DFT (PBEsol) predicts that Ag5AuGe2 (Amm2) has a cell volume (16 atoms) of 269.6 Å³.
DFT (r2SCAN) predicts that Cu$_2$BaSi$_3$ (Cmcm) has a cell volume (Z = 4) of 456.2 Å³.
DFT (PBEsol) predicts that Ga$_6$AuCa (P4/mmm) has a cell volume of 156.7 Å³ and a number of formula units Z of 1.
rev-vdW-DF2 gives SnIr$_7$ (Fm-3m) a cell volume (Z = 4) of 479.4 Å³ and a volume per atom of 14.98 Å³.
r2SCAN+rVV10 predicts that Ga$_2$BiO$_5$ (P-1) has a cell volume (Z = 8) of 740.5 Å³.
PET-OMAD-S (machine-learned potential) gives RuIr (C2/m) a cell volume of 109.2 Å³, a number of atoms in the cell of 8 and a volume per atom of 13.66 Å³.
DFT (LDA) predicts that ScNaS$_2$O$_8$ (P-3m1) has a cell volume of 147.9 Å³ and a number of formula units Z of 1.
DFT (PBE) predicts that Pb$_2$SSe (R-3m) has a cell volume (hexagonal axes) of 342.3 Å³ and a number of formula units Z of 3.
HISS+SOC predicts that GaInCuAgTe$_4$ (I-4) has a cell volume of 485.1 Å³ and a number of formula units Z of 2.
DFT (r2SCAN) predicts that Be$_3$Cd$_3$Se$_4$Te$_2$ (P3m1) has a cell volume of 296.2 Å³ and a number of atoms in the cell of 12.
DFT (r2SCAN) predicts that ZnLaNTe (P4/nmm) has a cell volume of 194.3 Å³ and a number of formula units Z of 2.
DFT (r2SCAN) predicts that B20 RuGe has a cell volume (8 atoms) of 114.5 Å³.
rev-vdW-DF2 predicts that ruthenium monoboride (P-6m2) has a cell volume of 20.36 Å³ and a number of atoms in the cell of 2.
vdW-DF-cx gives Ge2Si (I-4m2) a cell volume of 271.4 Å³ and a number of atoms in the cell of 12.
r2SCAN+D4 gives AlGa$_5$N$_6$ (P3m1) a cell volume of 133.2 Å³, a number of atoms in the cell of 12 and a volume per atom of 11.10 Å³.
MACE-MPA-0 (machine-learned potential) gives Ti4C3N (Cmmm) a cell volume (Z = 2) of 160.2 Å³ and a volume per atom of 10.01 Å³.
r2SCAN+D4 predicts that SICl$_3$ (I-43m) has a cell volume (Z = 8) of 1318 Å³ and a volume per atom of 32.95 Å³.
BEEF-vdW predicts that AcLiH$_3$ (Pm-3m) has a cell volume of 61.30 Å³ and a number of atoms in the cell of 5.
DFT (PBE) gives WNbSe$_4$ (Cmmm) a cell volume (12 atoms) of 271.8 Å³.
DFT (PBE) predicts that Bi$_2$ScLiO$_7$ (C2) has a cell volume (22 atoms) of 307.1 Å³.
DFT (r2SCAN) gives Tc$_2$NaCsO$_8$ (R-3m) a cell volume (hexagonal axes) of 636.8 Å³ and a number of formula units Z of 3.
DFT (r2SCAN) predicts that RuSn$_2$Se$_6$ (P2$_1$/m) has a cell volume (Z = 2) of 460.8 Å³ and a volume per atom of 25.60 Å³.
PBEsol+D3 predicts that B1 potassium hydride has a cell volume (Z = 4) of 172.7 Å³.
PET-OMat-S (machine-learned potential) gives Co$_3$Ni (Pm-3m) a cell volume (Z = 1) of 43.30 Å³ and a volume per atom of 10.82 Å³.
MACE-MPA-0 (machine-learned potential) predicts that PtKS$_6$I (P312) has a cell volume (Z = 1) of 270.0 Å³.
r2SCAN+rVV10 gives Li2W5S12 (P2) a cell volume of 416.9 Å³ and a number of atoms in the cell of 19.
hybrid DFT (HSE06) predicts that BiAcRa$_2$O$_6$ (Fm-3m) has a cell volume of 728.8 Å³ and a number of formula units Z of 4.
DFT (r2SCAN) predicts that Sn$_3$Ru$_2$La$_3$ (Cmcm) has a cell volume (32 atoms) of 843.2 Å³ and a volume per atom of 26.35 Å³.
DFT (PBEsol) gives full-Heusler Pd$_2$LiGe a cell volume (Z = 4) of 215.0 Å³.
DFT (r2SCAN) gives InSc$_2$Se (P6$_3$/mmc) a cell volume of 180.2 Å³ and a number of atoms in the cell of 8.
DFT (LDA) predicts that NbScSe$_4$ (P-6m2) has a cell volume of 131.5 Å³ and a number of atoms in the cell of 6.
r2SCAN+rVV10 predicts that Zr2SnSb3 (Pmc21) has a cell volume (Z = 2) of 285.8 Å³.